First-principles data

crystal; symmetry; functional; remark; result
In4Ba; I4/mmm; r2SCAN+rVV10; -; net moment 0.00 μB per formula unit
Al3VZr2; R-3m; MS2; other calculations of this phase find no net moment; net magnetic moment 1.42 μB per formula unit